- RbNaFe2Cl8 (C2/m): r²SCAN+U+rVV10 average Bader volume of Rb 29.3 Å^3, average Bader volume of Na 9.1 Å^3, average Bader volume of Fe 11.2 Å^3, average Bader volume of Cl 34.0 Å^3
- Zr3Ti (No. 63): r²SCAN electric field gradient (EFG) V_zz at titanium nuclei 0.99 ×10²¹ V/m², titanium electric field gradient (EFG) asymmetry parameter 0.19, magnitude of the Ti quadrupole coupling constant 5.90 MHz, max. NQR freq. (Ti) 1.26 MHz
- pectolite (NaCa2Si3O8(OH)): r²SCAN electron effective mass m_e* along the b direction 0.47 m₀, electron effective mass m_e* at 17° to [10−1] 0.48 m₀, electron effective mass m_e* at 12° to [101] 0.51 m₀
- P63/mmc Sc2O2S(0001) on R-3m NaScO2(10-14), fit 2: r²SCAN+rVV10 ideal work of separation (W_sep) 1.21 J m-2, closest atomic contact across the interface 2.04 angstrom, interfacial dipole shift 1.69 eV